Computed values

Within HSE06, Cd2OTe [I-42d] is found to have a computed band gap of 0.47 eV.
CsLiZnSe2 [I-4m2] (on the lattice of CsLiZnS2) was studied in r2SCAN, where its computed band gap equals 2.92 eV.
Within r²SCAN+U, CoBaP2O7 [P21/c] is found to have a computed band gap of 3.73 eV.
Within PBEsol, VCuCd2 [P4/mmm] (on the lattice of VCuGa2) is found to have a computed band gap of 0.00 eV.